First-principles data

r2SCAN predicts that RbKBaSrI6 [R3] has a unit-cell volume (hexagonal axes) of 1557 Å³ and a number of formula units Z of 3.
r2SCAN predicts that Hf2NbCo4RhB2 [P4/mbm] has a unit cell volume of 249.8 Å³, a number of atoms in the cell of 20 and a volume per atom of 12.49 Å³.
r2SCAN predicts that ordered Ga0.5Al0.5P [P-4m2] has a cell volume V (4 atoms) of 81.52 Å³.
PET-OMat-S (machine-learned potential) gives LaFeAl4 [Pmma] a cell volume (12 atoms) of 220.7 Å³.